DFT results

Crystal	Space group	Functional	Remark	Magnetic moment [Bohr magnetons per atom]
triclinic VSb4O12	No. 1	r²SCAN+U	-	0.06
hexagonal GdAgGe	No. 189	RPBE	in its own antiferromagnetic order	0.00